Calculated properties

* BrF3 (Cmc21): PET-OMAD-S+D3(BJ) (machine-learned potential) unit cell volume 264.4 Å³, number of atoms in the cell 16
* BaAu$_2$P$_2$ (I4/mmm): PET-OMat-S (machine-learned potential) unit-cell volume 217.7 Å³, number of atoms in the cell 10